Simulation summary

Formula; Symmetry; Functional; Remark; Total magnetization per formula unit [μ_B]
CaCoCu2; R3m; HISS; another spin order may be lower; 1.87
B5Ca3La3O15; P6_3mc; DFT (r2SCAN); -; 0.00
GeIn2Te; I-42d; HSEsol; -; 0.00
Nb3O7F; Pmmn; hybrid DFT (HSE06); -; 0.00
lead molybdate (PbMoO4); P-1; DFT (r2SCAN); -; 0.00
B6Fe20Ga3; Fm-3m; DFT (r2SCAN); -; 49.31
AgV2TiF11; C2/m; DFT (r2SCAN); -; 0.00
Br8GaNpSn2; P2/m; r²SCAN+U; -; 4.00
Ca2N3Ta; C2/m; DFT (r2SCAN); -; 0.00
Ag2MoPtTe6; P-1; r²SCAN+rVV10; -; 0.00
PSe2Zr2; P6_3mc; vdW-DF-cx; -; 0.00
AgBr6Cs2Ga; I-42m; HSEsol; -; 0.00
Co2Fe2Sn; R-3m; DFT (r2SCAN); another spin order may be lower; 9.05
Ba3Co2O6; I4/mmm; DFT (r2SCAN); -; 0.00
LiCa3OsO6; R-3c; r²SCANh; in its own antiferromagnetic order; 0.00
VFeSi2; P21; DFT (r2SCAN); -; 2.13
GaY; Cmcm; B3LYP; -; 0.00
MgPdSn; F-43m; DFT (r2SCAN); -; 0.00
N8Zr7; P-1; DFT (r2SCAN); -; 0.00
Hf4N4Nb; I4/m; DFT (r2SCAN); -; 0.00
Mn3Na2O7; P-1; r²SCAN+U; the magnetic order is undecided; 9.0
wolframite-type iron(II) molybdate; P2/c; hybrid DFT (HSE06); other calculations of this phase find no net moment; 4.00
LaLuAl2O6; P21/m; DFT (r2SCAN); -; 0.00
lead(II) iodide (PbI2); P6_3/mmc; HSE06+D3; -; 0.00
Gd6TeO12; R-3; DFT (r2SCAN); -; 0.00
K2Pb2Te3; I2_13; r²SCAN+rVV10; -; 0.00
O8Sb2W; Cmcm; r²SCAN+rVV10; -; 0.00
nickel tantalate (NiTa2O6); Cmmm; rMS-RPBEl; not the ground state; 2.00
LaPrSi4Zn6; P6/mmm; PW91; "doubtful: the run may have ended in a false, metastable or unconverged electronic or spin state; another spin order may be lower"; 2.74
Mg9N3PSb2; P4/mmm; DFT (r2SCAN); -; 0.00
Co2CuHfInSn2Ta2; Amm2; DFT (r2SCAN); -; 0.00
CoInIrTi; F-43m; DFT-PBEsol; other calculations of this phase find no net moment; 1.01